Calculated properties

formula & space group & theory & remark & E_form [eV per atom] \\
\hline
K4AgAu3C8 (potassium silver gold carbide) & Fmmm & DFT (PBEsol) & - & 0.33 \\
CaP (calcium monophosphide) & P-62m & r2SCAN meta-GGA & - & -1.28 \\
Zr-Fe-In compound Zr6FeIn2 & P-62m & r2SCAN meta-GGA & - & -0.24 \\
Sb4MnSe8 & R-3m & vdW-DF-cx & doubtful: it includes the strain energy of another functional's geometry & -0.22 \\
La-Ag-In compound LaAg4In & F-43m & r2SCAN meta-GGA & - & -0.29 \\
La8PtAs3Te4 & R-3m & r2SCAN+rVV10 & - & -1.79 \\
Ca-Y-Ni compound CaYNi2 & P4/mmm & HSE06 hybrid DFT & - & -0.18 \\
Pb2NbO4 (lead niobium oxide) & I4/mmm & MACE-MPA-0 (machine-learned potential) & - & -1.79 \\